At the DFT-r2SCAN level, MnNi2Ir [I-4m2] shows a mean Bader charge (Mn) of 0.83 e, a mean Bader charge (Ni) of 0.01 e and a mean Bader charge (Ir) of -0.85 e. According to DFT-r2SCAN, Ba3MgTiWO9 [P63mc] has a formation energy of -3.13 eV per atom. At the DFT-r2SCAN level, Y6In2GaP3 [No. 12] (biaxially strained by +0.5% in the (010) plane) shows a lowest optical phonon at the zone centre (negative if imaginary) of 49.45 cm⁻¹. According to r²SCAN with HSE06's shift, a-S-As-Te-Ge (23 at.% As, 23 at.% Te and 14 at.% Ge, balance S) (remark: a learned potential made the glass; this method failed a lab check: Tauc gap, between like materials) has a calculated Tauc gap of 1.29 eV. At the DFT-HSE06 level, Nb2Ru [No. 164] (using the Hf2Ru cell parameters) shows a calculated band gap of 0.00 eV. According to vdW-DF2, KSrP [No. 216] has a bulk modulus of 26 GPa. At the r²SCAN+rVV10 with HSE06 band edges level, Pr on Sr's site in SrMg2Sb2 [P-3m1] (in the growth that favours it most) shows a formation energy with Fermi level in mid gap of -0.19 eV. According to DFT-r2SCAN, TiVW [No. 74] (remark: metallic, and in good metals electrons carry most of the heat) has a bulk over shear modulus of 3.81, a longitudinal sound speed of 5.14 km/s, a transverse sound speed of 2.27 km/s, a mean sound speed of 2.56 km/s, a Debye temperature of 303 K and a minimum lattice thermal conductivity of 0.85 W/(m K). According to r²SCAN with HSE06 band edges, F replacing S (F_S) in orthorhombic AgGaS2 (4a (0.1, 0.14, 0.61), allowed μ_i giving the lowest defect ΔH_f) has a formation energy with Fermi level at valence band top (charge +1) of -0.10 eV and a formation energy with Fermi level at valence band top (charge -1) of 3.63 eV. At the DD-RSH-CAM level, interstitial Mg (Mg_i) in anatase TiO2 [No. 141] (remark: further charges may be stable) shows an emission width at 300 K (hole capture at charge +1) of 0.72 eV. According to DFT-r2SCAN, ScAs3O9 [No. 9] (absolute temperature 600 K) has a lattice thermal conductivity of 1.3 W/(m K), an isotopically pure lattice thermal conductivity of 1.3 W/(m K), a lattice thermal conductivity in 100 nm grains of 1.2 W/(m K), a lattice thermal diffusivity of 0.50 mm²/s, an isochoric heat capacity of 2.51 MJ/(m³ K) and a heat capacity weighted anharmonic linewidth percent of frequency of 6.7. At the r²SCAN+rVV10 with HSE06 band edges level, hexagonal CdSe(10-10) on top of cubic GaN(100) shows a valence offset (film less substrate) of 0.52 eV and a conduction offset (film less substrate) of -1.03 eV. At the DFT-r2SCAN level, La5Ge3 [No. 193] shows a states at the Fermi level of 0.68 per eV per atom. At the r²SCAN+rVV10 level, PtTe2 [Cmcm] shows a width of hyperbolic range of 0.67 eV and a mean interband ε2 from 800 to 2500 nm of 28. According to r²SCAN+rVV10, C16H18FN [No. 5] has an electrons per atom (filled shells, F 2p) of 5.3 and a band centre from the valence band top (filled shells, F 2p) of -6.29 eV. At the r²SCAN+rVV10 level, FrRb3Na2Bi2 [No. 156] shows an electron effective mass of 0.11 electron masses.